Formula & Space group & Theory & Relative weight of the Rashba component in the HSE06 valence-band-edge spin texture [%] \\
\hline
Ba2YGaTe5 & Cmc21 & HSE06 with spin-orbit coupling & 100 \\